DFT results

[r2SCAN meta-GGA] Zr3RhPt2ZnAl2 (Amm2, No. 38): energy above the ground-state hull = 15 meV atom⁻¹, cohesive energy of the solid = 5.71 eV/atom, DOS at EF = 0.59 per eV per atom, bare linear specific-heat coefficient γb = 12.42 mJ/(mol K²), D_calc = 9.37 g cm⁻³, formation enthalpy with spin-orbit coupling = -0.992 eV/atom
[r²SCAN+rVV10] Sr3GeN (Pm-3m, No. 221): energy above the ground-state hull = 48 meV atom⁻¹, cohesive energy of the solid = 3.63 eV/atom, DOS at EF = 0.78 per eV per atom, bare linear specific-heat coefficient γb = 9.25 mJ/(mol K²), D_calc = 4.30 g cm⁻³
[r2SCAN meta-GGA] PdAu6Zn2 (C2/m, No. 12): energy above the ground-state hull = 21 meV atom⁻¹, cohesive energy of the solid = 3.25 eV/atom, DOS at EF = 0.26 per eV per atom, bare linear specific-heat coefficient γb = 5.40 mJ/(mol K²), D_calc = 15.89 g cm⁻³, formation enthalpy with spin-orbit coupling = -0.188 eV/atom
[r2SCAN meta-GGA] Mg4Ir2AlSi (P-6m2, No. 187): energy above the ground-state hull = 13 meV atom⁻¹, cohesive energy of the solid = 4.26 eV/atom, DOS at EF = 0.40 per eV per atom, bare linear specific-heat coefficient γb = 7.60 mJ/(mol K²), D_calc = 6.53 g cm⁻³, formation enthalpy with spin-orbit coupling = -0.580 eV/atom